Simulation summary

Task: estimate the r²SCAN result for EuH6SrTc (F-43m).
Answer: electron effective mass 15.00 m_e

Task: estimate the r²SCAN result for HfK2N4U (P2/m).
Answer: electron effective mass 2.90 m_e

Q: What does r2SCAN+rVV10 give for Cl8Li2Pb3 (C2/m)?
A: The electron effective mass is 0.87 m_e.

Task: estimate the r2SCAN+rVV10 result for Cl4RbY (C2/c).
Answer: electron effective mass 6.00 m_e

Q: What does HSE06 give for Ba2O6SbTl (I4/m)?
A: The electron effective mass is 0.24 m_e.

Q: What does r2SCAN+rVV10 give for Ca2SnTe3 (Immm)?
A: The electron effective mass is 0.14 m_e.

Task: estimate the r2SCAN+U result for AgAuMnO4 (Imma).
Answer: electron effective mass 3.70 m_e

Task: estimate the vdW-DF2 result for Br2Cl4Cs2Sn (C2/m).
Answer: electron effective mass 0.61 m_e

Q: What does r²SCAN give for LaS3Sc (Pnma)?
A: The electron effective mass is 0.54 m_e.

Q: What does r²SCAN give for BiCl6Cu2Tl (R-3) (remark: doubtful)?
A: The electron effective mass is 0.58 m_e.

Q: What does r2SCAN+rVV10 give for CrO2F2 (P21/c)?
A: The electron effective mass is 7.80 m_e.

Q: What does mBJ give for CsH4NiRb (I-4m2) (remark: doubtful)?
A: The electron effective mass is 0.94 m_e.

Q: What does r2SCAN+U give for AlMoO6Sr2 (I4/mmm)?
A: The electron effective mass is 1.10 m_e.

Q: What does HSE06 give for LiHfIrSn (F-43m)?
A: The electron effective mass is 4.96 m_e.

Task: estimate the r2SCAN+U result for ilmenite-type GeMnO3 (R-3).
Answer: electron effective mass 0.33 m_e

Q: What does GLLB-SC give for BiPSSr4 (I4mm)?
A: The electron effective mass is 0.16 m_e.

Q: What does MGGAC give for PbF4 (C2/c)?
A: The electron effective mass is 0.49 m_e.

Task: estimate the r2SCAN+U result for Tl2CdFeF6 (Immm).
Answer: electron effective mass 0.57 m_e

Task: estimate the r²SCAN result for S3SeSn6Te2 (Cm) (remark: doubtful: the gap is so narrow that the bands may be inverted).
Answer: electron effective mass 0.15 m_e

Task: estimate the r²SCAN result for B2Ba3O12Ti3 (P-62m).
Answer: electron effective mass 1.20 m_e

Task: estimate the PBEsol result for CaV2Se4 (C2/m) (remark: doubtful: the gap is so narrow that the bands may be inverted).
Answer: electron effective mass 1.03 m_e

Task: estimate the rVV10 result for KLiPb2S3 (Cm).
Answer: electron effective mass 0.62 m_e

Task: estimate the r²SCAN result for F6Sn2Sr (C2/c).
Answer: electron effective mass 1.10 m_e

Task: estimate the r2SCAN+rVV10 result for KNa2BiCl6 (R3).
Answer: electron effective mass 1.60 m_e